Computed values

According to r2SCAN+rVV10, V(Y)^0 in rock-salt BiY (Y-rich chemical potentials) has a ΔEf without atomic relaxation of 4.46 eV. According to r²SCAN, V(Cu)^0 in As4Cu12S13 in #217 (in the copper-rich limit, 12e position at fractional coordinates 0.22, 0, 0) has a ΔEf without atomic relaxation of 0.68 eV. According to r²SCAN, V(Y)^0 in Cu7O16Y4 in #2 (2i, frac. coords. 0.15 0.82 0.21, μ_Y at the Y-rich limit) has a ΔEf without atomic relaxation of 13.10 eV and a total magnetic moment change ΔM of 1 μB. At the r2SCAN+rVV10 level, V(Pr)^0 in Br5CPr3 in #2 (2i, frac. coords. 0.11 0.54 0.26, μ_Pr at the Pr-rich limit) shows a ΔEf without atomic relaxation of 2.92 eV. At the r²SCAN level, a neutral Sr vacancy in SrAlO(BO3) in Pccn (Sr-rich) shows a ΔEf without atomic relaxation of 11.04 eV and a total magnetic moment change ΔM of 2 μB. According to r²SCAN, a neutral O vacancy in SrY2Si3O10 in P21/m (site 4f at 0.45 0.14 0.18, O-rich) has a ΔEf without atomic relaxation of 6.67 eV and a total magnetic moment change ΔM of 0.0 μB. According to r²SCAN, V(Sc)^0 in B3O9ScSr3 in #148 (Wyckoff position 3b (0, 0, 0.5), in the Sc-rich limit) has a ΔEf without atomic relaxation of 14.71 eV and a total magnetic moment change ΔM of 3 μB. At the r²SCAN level, a neutral F vacancy in Ba3HfF10 in Cmcm (site 8f at 0 0.4 0.04, F-rich) shows a ΔEf without atomic relaxation of 6.56 eV and a total magnetic moment change ΔM of 1 μB. According to r²SCAN, V(Co)^0 in CoPW in #62 (Co-rich chemical potentials) has a ΔEf without atomic relaxation of 1.31 eV and a total magnetic moment change ΔM of 0.0 μB. According to r²SCAN, V(B)^0 in AlBMo MAB phase in #63 (B-rich chemical potentials) has a ΔEf without atomic relaxation of 1.31 eV and a total magnetic moment change ΔM of 0.0 μB. At the r²SCAN level, V(Ti)^0 in ordered Hf0.25Ti0.75N in #221 (Ti-rich chemical potentials) shows a ΔEf without atomic relaxation of 3.46 eV and a total magnetic moment change ΔM of 0.0 μB. According to r²SCAN, V(Pd)^0 in AgPd4Sc5 in #123 (Wyckoff site 2h, x = 0.5, y = 0.5, z = 0.1, palladium-rich growth) has a ΔEf without atomic relaxation of 2.23 eV and a total magnetic moment change ΔM of 0.0 μB. At the r²SCAN level, V(Nb)^0 in NbNi4P16 in #15 (Nb-rich chemical potentials) shows a ΔEf without atomic relaxation of 4.43 eV and a total magnetic moment change ΔM of 0.0 μB. At the r2SCAN+rVV10 level, V(Mg)^0 in ordered CaMg0.5Zn0.5Bi2 in #119 (Mg-rich chemical potentials) shows a ΔEf without atomic relaxation of 1.60 eV. According to r²SCAN, V(Si)^0 in Al2MgN4Si in #121 (Si-rich chemical potentials) has a ΔEf without atomic relaxation of 12.52 eV and a total magnetic moment change ΔM of 0.0 μB. At the r²SCAN level, V(Ga)^0 in Ga3Pd5 in #55 (Wyckoff site 4h, x = 0.15, y = 0.85, z = 0.5, gallium-rich growth) shows a ΔEf without atomic relaxation of 1.63 eV and a total magnetic moment change ΔM of 0.0 μB. According to r²SCAN, V(Hf)^0 in pyrochlore Hf2La2O7 (Hf-rich chemical potentials) has a ΔEf without atomic relaxation of 19.29 eV and a total magnetic moment change ΔM of 2 μB. At the r²SCAN level, a neutral Zn vacancy in orthorhombic ZnSiN2 in Pna21 (Zn-rich) shows a ΔEf without atomic relaxation of 5.65 eV and a total magnetic moment change ΔM of 2 μB. At the r²SCAN level, V(B)^0 in AlB2-type B2Zr (B-rich chemical potentials) shows a ΔEf without atomic relaxation of 3.66 eV and a total magnetic moment change ΔM of 0.0 μB. According to r²SCAN, V(Mn)^0 in MnSiZr in #62 (Mn-rich chemical potentials) has a ΔEf without atomic relaxation of 2.39 eV and a total magnetic moment change ΔM of 4 μB. According to r²SCAN, a neutral O vacancy in Zr3TiO8 in I-42m (site 8i at 0.22 0.22 0.41, O-rich) has a ΔEf without atomic relaxation of 6.19 eV and a total magnetic moment change ΔM of 0.0 μB. According to r²SCAN, V(Mg)^0 in Co6MgP4 in #187 (Mg-rich chemical potentials) has a ΔEf without atomic relaxation of 1.42 eV and a total magnetic moment change ΔM of -1.3 μB. At the r²SCAN level, V(Pt)^0 in PtSiSr in #198 (Pt-rich chemical potentials) shows a ΔEf without atomic relaxation of 3.63 eV and a total magnetic moment change ΔM of 0.0 μB. At the r²SCAN level, V(Fe)^0 in Al2Fe8Si in #12 (4i, frac. coords. 0.36 0 0.83, μ_Fe at the Fe-rich limit) shows a ΔEf without atomic relaxation of 1.22 eV and a total magnetic moment change ΔM of -2.2 μB.